Computed values

| compound | symmetry | functional | result |
|---|---|---|---|
| Mo6Cs2Se3S3 | No. 147 | r²SCAN+rVV10 | unit cell volume 681.8 Å³; number of formula units Z 2 |
| YAlO3 | Pnma | PBEsol | volume of the conventional unit cell (Z = 4) 202.6 Å³ |
| LiTiV2O6 | P1 | r²SCAN+U | unit cell volume 99.10 Å³; number of atoms in the cell 10 |
| GaInN2 | No. 8 | GFN1-xTB (tight binding) | cell volume V 357.0 Å³; number of formula units Z 6; volume per atom 14.87 Å³ |
| SnPu2 | No. 194 | r2SCAN | cell volume 166.4 Å³; number of atoms in the cell 6 |
| CsAlI4 | Pnma | r²SCAN+rVV10 | unit cell volume (Z = 4) 1111 Å³ |
| TaCu2AgSe4 | No. 111 | r2SCAN | unit cell volume 197.9 Å³; number of atoms in the cell 8 |
| ordered CuSn0.5Si0.5Cl6 | No. 2 | PBEsol | unit cell volume 413.0 Å³; number of atoms in the cell 16 |
| LaRhPdSi2 | I-4m2 | SevenNet-l3i5 (machine-learned potential) | unit cell volume 180.9 Å³; number of atoms in the cell 10; volume per atom 18.09 Å³ |
| AgYO2 | No. 166 | r2SCAN | unit cell volume (hexagonal axes, Z = 3) 197.8 Å³; volume per atom 16.48 Å³ |
| NbNaO2 | No. 194 | PBEsol | cell volume (Z = 2) 88.08 Å³ |
| KCuC2N2 | No. 166 | r2SCAN | unit cell volume (hexagonal axes) 333.2 Å³; number of atoms in the cell 18; volume per atom 18.51 Å³ |